Computed values

With ensemble Monte Carlo (on r2SCAN's valleys corrected by HSE06), we obtain for Cu2SiSe3 [Cc, no. 9] an average electron velocity over the first 50 nm at 100 kV/cm of 2.15 10⁷ cm/s and an electron drift velocity v_d at E = 100 kV/cm of 0.59 10⁷ cm/s.